Simulation summary

We ran r2SCAN with HSE06 band edges on a germanium vacancy in tetragonal BeCdGe2P4 [I-4] (Wyckoff position 2b at (0, 0, 0.5)) (remark: further charges may be stable) and found that its transition level above valence band (+2/0) is 0.06 eV, its transition level below conduction band (+2/0) is 1.66 eV, its transition level above valence band (0/-2) is 1.71 eV and its transition level below conduction band (0/-2) is 0.01 eV.
When triclinic BiCoF6 [P-1] is calculated with r2SCAN+U, the Curie Weiss temperature is -45 K.
When hexagonal YTeH [P6_3/mmc] is calculated with WC, the formation energy is -1.25 eV/atom.
When tetragonal LaAg2Al2 [I4/mmm] ((110)-plane biaxial strain: +1.5%, cell clamped out of plane) is calculated with PET-MAD-S 1.6 (machine-learned potential) (remark: doubtful: it relaxed to a cell whose proportions differ from the given one's by over 8%; without LO-TO splitting), the highest zone-center phonon frequency is 316 cm-1.
We ran r2SCAN on hexagonal Rb2ThF6 [P-62m] and found that its elastic constant (C11) is 70.5 GPa, its elastic constant (C12) is 36.6 GPa, its elastic constant (C13) is 23.4 GPa, its elastic constant (C33) is 126 GPa and its elastic constant (C44) is 15.9 GPa.
We ran HSE06 on triclinic Rb4CoO4 [P-1] and found that its sizes of the largest moments within atomic spheres (Co) is 3.07 μB and its sizes of the largest moments within atomic spheres (O) is 0.38 μB.
We ran r2SCAN+rVV10 on monoclinic PtGeTe4 [C2/m] and found that its bulk modulus is 55 GPa.
When monoclinic Sr3CaS2Cl4 [Pm] is calculated with r2SCAN+D3(BJ), the density is 2.954 g/cm³, the mean distance to the nearest neighbour is 2.834 Å, the lattice constant a is 7.373 Å, the lattice constant b is 4.250 Å, the lattice constant c is 9.462 Å and the β of the conventional cell is 105.3 °.
We ran r2SCAN+rVV10 on aluminum fluoride (01-12) on top of barium hexafluorostannate (01-12) and found that its work of separation is 1.30 J/m², its shortest distance across is 1.75 Å and its interface dipole is 2.21 eV.
We ran HSE06 + SOC on monoclinic Cd2Ge2As3P [C2] and found that its undoped Seebeck coefficient with scattering by density of states (600 K) is -701 μV/K and its undoped Seebeck coefficient with scattering by density of states (900 K) is -464 μV/K.
We ran r2SCAN on monoclinic Cu5Sn [C2/m] and found that its states at Fermi level with spin-orbit coupling is 0.28 per eV per atom.
We ran r2SCAN on Sr2Pt4Zn3Sn [P-4m2] and found that its interband ε2 (3 eV) is 7.9 and its interband ε2 (5 eV) is 5.7.